Simulation summary

With r²SCAN+rVV10, we obtain for PdCoO2(0001) on top of Bi2GeTe4(0001) a minimum distance across the interface d_min of 2.47 Å.
With r²SCAN+rVV10, we obtain for TaN(10-11) (P-62m) on top of Cd2GeAs4(001) a minimum distance across the interface d_min of 2.26 Å and an interface dipole potential step ΔV of -0.501 eV.